First-principles data

Ni8RuPt2 (space group P-1)
functional: r2SCAN meta-GGA
volume of the conventional unit cell: 130.6 Å³
number of formula units Z: 1

BaLiTeF (space group P4/nmm)
functional: DFT (PBEsol)
volume of the conventional unit cell (8 atoms): 191.9 Å³

Gd2ScC2I (space group P-3m1, #164)
functional: r2SCAN meta-GGA
volume of the conventional unit cell: 120.1 Å³
number of formula units Z: 1

molybdenum tungsten oxide (Mo2WO9) (space group Cmmm, #65)
functional: DFT (PBE)
cell volume (Z = 2): 365.7 Å³

Sb2SSeTe (space group P21/m)
functional: PBE+D3(BJ)
cell volume (Z = 2): 276.2 Å³

Nb5Mn (space group Cmmm)
functional: MACE-MPA-0 (machine-learned potential)
unit cell volume: 205.0 Å³
number of atoms in the cell: 12

TmCrO4 (space group I41/amd)
functional: PET-OMat-S (machine-learned potential)
unit cell volume (Z = 4): 314.5 Å³
volume per atom: 13.10 Å³

NiInSbO6 (space group P312, #149)
functional: r²SCAN+rVV10
cell volume (Z = 1): 98.91 Å³

intermetallic MgTaRuIr (space group F-43m, #216)
functional: HSE06 hybrid DFT
cell volume: 239.9 Å³
number of formula units Z: 4

intermetallic FeCo9Pd2 (space group P3m1, #156)
functional: PET-OMat-S (machine-learned potential)
cell volume V: 140.5 Å³
number of formula units Z: 1
volume per atom: 11.70 Å³

intermetallic Ca5MgLa4 (space group P2/m, #10)
functional: r2SCAN meta-GGA
unit cell volume (10 atoms): 386.2 Å³

LiCd2InSe2S2 (space group Fmm2, #42)
functional: PET-OMat-S+D3(BJ) (machine-learned potential)
unit cell volume: 809.7 Å³
number of formula units Z: 4
volume per atom: 25.30 Å³